First-principles data

NaNiSO₄F (space group C2/c) by r²SCAN+U -> net spin moment 0.0 Bohr magnetons per atom
In2AlP2Sb (space group P3m1) by DFT (PBEsol) -> average DOS within approximately ±0.2 eV of the Fermi level 0.055 states/eV per atom
Zr₄ON (space group C2/c) by DFT (r2SCAN) -> nearest-neighbour bond length d(Zr–N) 2.24 Å, nearest-neighbour bond length d(Zr–O) 2.27 Å
BeCdGe2As4 (space group I-4) by DFT (r2SCAN) -> B0 68 GPa
Zn₂Sb₂O₇ (space group C2/m) by hybrid DFT (HSE06) -> minimum first-shell distance around Sb 1.894 Å, first-shell Sb bond distance (max.) 2.014 Å
cubic calcium (110) contact on rhombohedral KErTe₂ (10-14) by r²SCAN+rVV10 with HSE06 band edges (remark: this method failed a lab check: a barrier's change between two metals on one substrate; 4f levels left out) -> n-type SBH 0.16 eV, p-type SBH 1.48 eV
ordered Ga₀.₆₂₅Al₀.₃₇₅P (space group Amm2) by optPBE-vdW (remark: doubtful: it includes the strain energy of another functional's geometry) -> formation energy from the elements -0.5 eV atom⁻¹
In₅Sc₄Ca (space group P4/mmm) by DFT (r2SCAN) -> volume-normalized absorption cross section of a small nanosphere in water (400–700 nm) 16 μm²/μm³, volume-normalized absorption cross section of a small nanosphere in water (700–1350 nm) 4.6 μm²/μm³
ZnCa₁₂Sr₃ (space group P4/mmm) by DFT (r2SCAN) -> T_lum (film thickness 10 nm) 64 %, width of the hyperbolic frequency range 0.00 eV, avg. Im ε_inter for λ from 800 to 2500 nm 22
GaGeO₃ (space group P-31m) by DFT (r2SCAN) -> electric field gradient Vzz at Ga 0.73 ×10²¹ V/m², ηQ(Ga) 0.00, modulus of the gallium nuclear quadrupole coupling e²Qq/h 3.01 MHz, frequency of the uppermost Ga NQR line 1.50 MHz, electric field gradient Vzz at Ge -7.33 ×10²¹ V/m², ηQ(Ge) 0.00
Re₂Lu₅O₁₂ (space group C2/m) by DFT (r2SCAN) -> formation energy relative to the convex hull 0.0 meV/atom, cohesive energy per atom 6.88 eV atom⁻¹, density ρ 10.08 g/cc, E_form (SOC) -3.139 eV atom⁻¹
Ir₂RhTi₃ (space group Cmmm) by DFT (r2SCAN) -> shear modulus of elasticity 78.1 GPa, E 211 GPa, Poisson's ratio 0.35, density ρ 11.8 g/cc, bulk modulus 232 GPa, universal elastic anisotropy (AU) 0.29
In₇Ni₅Ca (space group Imm2) by DFT (r2SCAN) -> unscreened Drude plasma energy 3.31 eV, minimum principal-axis bare plasma energy ħω_p,min 2.96 eV, lowest plasmon energy 12.65 eV, opaque-surface solar absorptance α_sol 40 %, T_lum (film thickness 10 nm) 26 %, width of the hyperbolic frequency range 0.00 eV
ScUSe4 (space group P2/m) by r²SCAN+rVV10 -> electron effective mass along [010] 2.9 m_0, electron effective mass along c 3.4 m_0
MgCd (space group Pmma), (001) surface, ending in Cd over Mg by DFT (r2SCAN) -> surface energy γ 0.6 J/m^2
Cu₅Pd₇Y (space group Imm2) by Meep, on r²SCAN -> wire-grid polarizer extinction ratio at 365 nm 29.2 dB, wire-grid polarizer transmittance at 365 nm 68 %
tetragonal silver aluminum selenide (101)/tetragonal CuBSe₂ (101) by r²SCAN+rVV10 -> work of interfacial separation 0.684 J/m^2, shortest interatomic distance across the interface 2.30 Å, interface dipole potential 0.317 eV
Sn₂Pd₃Sr₂ (space group C2/m) by DFT (r2SCAN) -> N(EF) 0.30 per eV per atom
Ag2B2TeSe3 (space group C2) by hybrid DFT (HSE06) -> volume 20 A^3/atom
Ti₃Cr₂Ca₃O₁₂ (space group Ia-3d) by r²SCAN+U -> formation energy from the elements -3.2 eV atom⁻¹
strontium metaborate (space group Pbcn), hydrogen in an interstitial position (Hᵢ), in the growth regime where the defect forms most readily by r²SCAN with HSE06 band edges -> energy of formation for net charge +1 with the electron chemical potential at the VBM -1.96 eV, energy of formation for net charge -1 with the electron chemical potential at the VBM 5.96 eV
AuCr₂V₃ (space group P4/mmm) by r²SCAN with spin–orbit coupling -> Au orbital moment for magnetization along the c axis 0.004 μB, Au orbital moment for magnetization along the a axis 0.012 μB
InAs/AlAs0.375Sb0.625 on GaSb(001) by HSE06 with spin–orbit coupling -> conduction band step from InAs to AlAs₀.₃₇₅Sb₀.₆₂₅ 1.134 eV, valence band step from AlAs₀.₃₇₅Sb₀.₆₂₅ to InAs -0.070 eV, calculated band gap Eg of InAs 0.263 eV, calculated band gap Eg of AlAs₀.₃₇₅Sb₀.₆₂₅ 1.326 eV
Nb6IrGa (space group Pm-3) by DFT (r2SCAN) -> N(EF) 0.84 per eV per atom